First-principles data

LaNaOSe (P4/nmm) | SevenNet-l3i5 (machine-learned potential) | unit cell volume (8 atoms) 171.2 Å³
Ba2SnTiO6 (P4/mmm) | AM05 | unit cell volume 133.6 Å³ | number of formula units Z 1
BaTeO3 (P21/m) | r2SCAN+rVV10 | unit cell volume 183.2 Å³ | number of atoms in the cell 10
Ag4Cd4Bi (I4/mmm) | r²SCAN | unit cell volume 366.4 Å³ | number of atoms in the cell 18
RhSn4 (P3121) | r²SCAN | unit cell volume (Z = 3) 349.8 Å³
Tm3S4 (Cmmm) | r2SCAN+rVV10 | unit cell volume (Z = 2) 312.1 Å³
HfRu2Si2 (I4/mmm) | PET-OMat-S (machine-learned potential) | unit cell volume 155.4 Å³ | number of formula units Z 2
ZnGeAl (P4mm) | SevenNet-0 (machine-learned potential) (remark: doubtful: it relaxed to a cell whose proportions differ from the given one's by over 8%) | unit cell volume 55.75 Å³ | number of atoms in the cell 3
WMoSe4 (P-3m1) | rVV10 | unit cell volume 256.2 Å³ | number of formula units Z 2 | volume per atom 21.35 Å³
NbMo2N3 (P63/mmc) | r²SCAN | unit cell volume 123.2 Å³ | number of formula units Z 2
LaTlSe2 (R-3m) | LDA | unit cell volume (hexagonal axes) 356.2 Å³ | number of formula units Z 3
Sb (P63/mmc) | GGA-PBE | unit cell volume 54.97 Å³ | number of atoms in the cell 2
Ti2N2O (Cmc21) | OFR2 | unit cell volume (20 atoms) 326.1 Å³
ZnHg5S6 (Pm) | PBE+D3(BJ) | unit cell volume 298.3 Å³ | number of formula units Z 1
Fr3GaF6 (Fm-3m) | r²SCAN | unit cell volume 874.8 Å³ | number of atoms in the cell 40
Y3FeNi8 (R-3m) | r²SCAN | unit cell volume (hexagonal axes, 36 atoms) 517.3 Å³